- CrSCl in F-43m: DFT-PBE cell volume V 1008 Å³, number of atoms in the cell 48
- Sr2CaO2I2 in C2/m: MACE-MPA-0 (machine-learned potential) unit cell volume 389.9 Å³, number of atoms in the cell 14, volume per atom 27.85 Å³
- Zr5TiGa2C2 in Amm2: DFT-PBEsol unit-cell volume 335.4 Å³, number of formula units Z 2
- LiIn2BiSe2 in I-4m2: DFT (LDA) volume of the conventional unit cell (12 atoms) 343.3 Å³
- Cd2BiSbO6 in R3: hybrid DFT (HSE06) unit cell volume (hexagonal axes, 30 atoms) 410.9 Å³
- ZnCu7 in Fm-3m: OFR2 unit cell volume (32 atoms) 369.9 Å³
- Ba3MgTiWO9 in P63mc: DFT (r2SCAN) volume of the conventional unit cell (Z = 2) 413.4 Å³
- GaAl2P2As in P3m1: DFT-PBEsol volume of the unit cell 127.0 Å³, number of atoms in the cell 6, volume per atom 21.17 Å³